At the HSE06 level, Li2MnAsO6 (space group C2) shows a sizes of the largest moments within atomic spheres (Mn) of 2.51 μB and a sizes of the largest moments within atomic spheres (O) of 0.39 μB. According to HSE06, CsAg2HfF8 (space group C2/m) has a sizes of the largest moments within atomic spheres (Ag) of 0.30 μB and a sizes of the largest moments within atomic spheres (F) of 0.16 μB. According to HSE06, Ca2BiCrO6 (space group P2_1/m) has a sizes of the largest moments within atomic spheres (Cr) of 2.48 μB. At the HSE06 level, cubic cesium manganese chloride shows a sizes of the largest moments within atomic spheres (Mn) of 4.49 μB.